Task: estimate the PBEsol result for ScZr2Zn5 in I4/mmm, no. 139.
Answer: unit-cell volume (Z = 2) 265.6 Å³

Task: estimate the r2SCAN result for MnCoRhGa in F-43m, no. 216.
Answer: unit-cell volume 208.2 Å³ and number of atoms in the cell 16

Task: estimate the r2SCAN result for NpIr2P2 in P4/nmm, no. 129.
Answer: unit-cell volume (10 atoms) 163.3 Å³

Task: estimate the MACE-MPA-0 (machine-learned potential) result for SrAl in P63/mmc.
Answer: unit-cell volume (8 atoms) 293.8 Å³

Task: estimate the r²SCAN+rVV10 result for Y5Al2Bi in I4/mcm.
Answer: unit-cell volume 874.9 Å³ and number of formula units Z 4

Task: estimate the r2SCAN result for FePdCu in P21/m, no. 11.
Answer: unit-cell volume 77.88 Å³ and number of formula units Z 2

Task: estimate the PBE+U result for Sr4Mn2O7 in Cmce.
Answer: unit-cell volume (Z = 4) 764.9 Å³

Task: estimate the r2SCAN result for Sc4Pd2NiZn in R-3m, no. 166.
Answer: unit-cell volume (hexagonal axes) 419.9 Å³ and number of atoms in the cell 24

Q: What does r²SCAN+rVV10 give for NaTl4O2I in C2/c, no. 15?
A: The unit-cell volume is 845.4 Å³, the number of formula units Z is 4 and the volume per atom is 26.42 Å³.

Q: What does rSCAN give for elemental silicon in I4/mmm, no. 139?
A: The unit-cell volume (2 atoms) is 28.40 Å³.

Task: estimate the PBEsol result for Ga3Sb3Te4Se2 in P-1, no. 2.
Answer: unit-cell volume (12 atoms) 321.4 Å³ and volume per atom 26.79 Å³

Task: estimate the r2SCAN result for Ca6MgZrIr in P4/nmm, no. 129.
Answer: unit-cell volume (Z = 2) 630.5 Å³